DFT results

compound	symmetry	case	functional	work function [eV]
SrMg5Sn2	Immm	(103) surface	r2SCAN	3.9
(11-20)-oriented rhombohedral SrZn3 surface	R-3m	8.6 Å film	r2SCAN	3.5
(010)-oriented orthorhombic HfTaWSn surface	Cmcm	-	PBEsol	3.9
(110)-oriented tetragonal Fe2Co2Ni surface	I4mm	5.2 Å film	PBEsol	4.8
SrLaIr2Ga2	P-3m1	(11-20) surface, 8.6 Å film	r2SCAN	3.0
(101)-oriented tetragonal CuMg6ZnO8 surface	P4/mmm	MgZnO2-terminated, with Mg2O2 beneath	r2SCAN	4.0
(0001)-oriented rhombohedral Hf2Al4C5 surface	R-3m	Al-terminated, with C beneath	r2SCAN	4.1
A15 Nb3Pt	Pm-3n	(100) surface, ending in Nb2Pt over Nb	r2SCAN	4.4